DFT results

Q: What does MACE-MPA-0 (machine-learned potential) give for ZrFe6SiGe5 (P-6m2)?
A: The unit-cell volume is 176.5 Å³ and the number of atoms in the cell is 13.

Q: What does PET-OMAD-S (machine-learned potential) give for Zn4SSe2Te (P3m1)?
A: The unit-cell volume is 183.4 Å³ and the number of formula units Z is 1.

Q: What does GGA-PBEsol give for InGaPSb (P3m1)?
A: The unit-cell volume is 107.1 Å³, the number of formula units Z is 1 and the volume per atom is 26.78 Å³.

Q: What does r2SCAN+U give for Mg3TiO4 (P-3m1)?
A: The unit-cell volume is 232.3 Å³ and the number of atoms in the cell is 24.

Q: What does vdW-DF-cx give for hexagonal Ge2Sb2Te5 (P-3m1)?
A: The unit-cell volume (Z = 1) is 263.5 Å³.

Q: What does r2SCAN+rVV10 give for K5Ru4Zn2As6 (I4/mmm)?
A: The unit-cell volume is 760.6 Å³, the number of atoms in the cell is 34 and the volume per atom is 22.37 Å³.

Q: What does r²SCAN give for Na3MnH7 (Fmm2)?
A: The unit-cell volume (Z = 4) is 422.0 Å³.

Q: What does GGA-PBEsol give for ZrTiO4 (P21)?
A: The unit-cell volume (12 atoms) is 122.5 Å³.

Q: What does OFR2 give for BaAgO2 (P4/mmm)?
A: The unit-cell volume is 65.34 Å³ and the number of formula units Z is 1.

Q: What does GGA-PBE give for TaTiSi2 (Pmmm)?
A: The unit-cell volume (Z = 1) is 61.10 Å³.

Task: estimate the r²SCAN result for VRe2Se4 (P1).
Answer: unit-cell volume (14 atoms) 296.7 Å³

Q: What does PET-MAD-S 1.6 (machine-learned potential) give for CdSn2ZnTe4 (C2/m)?
A: The unit-cell volume is 461.3 Å³ and the number of atoms in the cell is 16.

Q: What does MACE-MPA-0 (machine-learned potential) give for half-Heusler ScPdSb (F-43m)?
A: The unit-cell volume (Z = 4) is 258.2 Å³ and the volume per atom is 21.52 Å³.

Q: What does r2SCAN+rVV10 give for KNaLa2O4 (Pmma)?
A: The unit-cell volume is 280.3 Å³ and the number of formula units Z is 2.

Q: What does GGA-PBEsol give for CuIn3Sb2Se2 (P-4m2)?
A: The unit-cell volume (8 atoms) is 232.9 Å³.

Q: What does r2SCAN+rVV10 give for Na19Sm13Bi8O40 (P1)?
A: The unit-cell volume (80 atoms) is 1195 Å³ and the volume per atom is 14.94 Å³.

Q: What does r2SCAN+rVV10 give for K2Tl3InI6 (C2/m)?
A: The unit-cell volume (24 atoms) is 1013 Å³ and the volume per atom is 42.22 Å³.

Task: estimate the GGA-PBEsol result for Fr2LuInI6 (Fm-3m).
Answer: unit-cell volume (40 atoms) 1888 Å³

Task: estimate the GGA-PBEsol result for BaCa2MgSi2O8 (P-3).
Answer: unit-cell volume (Z = 1) 171.9 Å³

Q: What does MACE-MPA-0 (machine-learned potential) give for MnZnC2O6 (R-3)?
A: The unit-cell volume (hexagonal axes, 30 atoms) is 313.4 Å³.

Q: What does GGA-PBEsol give for Ti2MoCo3Si3 (Amm2)?
A: The unit-cell volume is 224.5 Å³ and the number of atoms in the cell is 18.

Task: estimate the GAM result for wurtzite-stannite Cu2ZnSnS4.
Answer: unit-cell volume 340.7 Å³ and number of formula units Z 2

Task: estimate the r2SCAN+rVV10 result for Rb3U3TiS8 (R-3m).
Answer: unit-cell volume (hexagonal axes, Z = 3) 1273 Å³

Task: estimate the MS-PBEl result for MgYCu4 (F-43m).
Answer: unit-cell volume (Z = 4) 370.4 Å³